| crystal | space group | case | theory | remark | result |
|---|---|---|---|---|---|
| ScCu4In | F-43m | - | HSE06 + SOC | - | intrinsic conductivity per unit relaxation time (σ/τ) at T = 300 K 38 ×10¹⁸ per Ω m s; intrinsic conductivity per unit relaxation time (σ/τ) at T = 600 K 44 ×10¹⁸ per Ω m s; intrinsic conductivity per unit relaxation time (σ/τ) at T = 900 K 54 ×10¹⁸ per Ω m s |
| HfZrS | P3m1 | - | r2SCAN | - | wavelength of the dip in reflectivity 440 nm; dip reflectivity R_dip 44 % |
| TiVWMn | F-43m | - | PBEsol | - | bulk elastic modulus 229 GPa |
| AuN2Te | P-1 | free holes | r2SCAN + SOC | The undoped crystal's own electrons and holes change the coefficient by 10 μV/K or more up to 10¹⁸ per cm³ at 600 K and up to 10¹⁹ at 900 K, and the second set's often at heavier doping and lower temperature too. Those values hang on the gap, and on giving electrons and holes the same relaxation time. r2SCAN usually makes a gap too narrow. HSE06 gives these bands a gap of 1.13 eV | max. power factor/τ (T = 300 K) 6.6 ×10¹⁰ W/(m K² s); max. power factor/τ (T = 600 K) 13 ×10¹⁰ W/(m K² s); max. power factor/τ (T = 900 K) 19 ×10¹⁰ W/(m K² s) |
| SrMgAg2Si2 | P-3m1 | - | TM | - | formation energy from the elements -0.22 eV per atom |
| L10 VRh (100) surface | - | V termination above Rh | r2SCAN | - | work function Φ 3.84 eV |
| CaAuGa3 | I4mm | - | r2SCAN | - | wavelength of the dip in reflectivity 440 nm; dip reflectivity R_dip 55 % |
| AlCrCl6 | C2 | - | r2SCAN+U+rVV10 | - | in-plane electron effective mass 10 mₑ; electron DOS effective mass 8.7 mₑ; Nc at 300 K 6.4e+20 cm^-3; energy distance to the next-lowest conduction band with the same spin orientation 0.02 eV; energy of the opposite-spin conduction band minimum above the CBM 1.09 eV; valence-band hole effective mass 4.0 mₑ |
| ZnMnSnS4 | Imma | - | r2SCAN | - | zz component of the Zn electric-field-gradient tensor in its principal axis system -3.01 ×10²¹ V/m²; ηQ(Zn) 0.62; Zn quadrupolar coupling magnitude 8.89 MHz; position of the highest-frequency peak in the zinc NQR spectrum 2.50 MHz; zz component of the Mn electric-field-gradient tensor in its principal axis system 1.26 ×10²¹ V/m²; ηQ(Mn) 0.62 |
| La2InN | Cmcm | - | r2SCAN | - | real part of the dielectric function at 633 nm 1.7; imaginary part of the dielectric function at 633 nm 20 |
| Zr4SiC2S | P-6m2 | - | r2SCAN | - | colour parameter L* 75; a* coordinate in CIELAB color space 3; b* value 5; C* (CIELAB color) 6 |
| Tl3BaMn2F9 | P-3m1 | - | HSE06 | - | computed band-gap energy 3.94 eV |